{"formula": "orthorhombic Ca3Cu4Ge4", "sg": "Immm", "xc": "r2SCAN meta-GGA", "L*": 73, "a* value": 1, "CIELAB b*": 7, "C*": 7}
{"formula": "cubic La3OY", "sg": "Pm-3m", "xc": "HSE06 hybrid DFT", "density of electronic states g(E) within roughly 0.4 eV on either side of the Fermi level [states/eV per atom]": 0.754, "maximum zone-centre phonon frequency ω_max of the modelled cell [cm^-1]": 259.6, "excess enthalpy over a mechanical mixture of Pm-3m La4O and Pm-3m Y4O [meV atom⁻¹]": -56.58}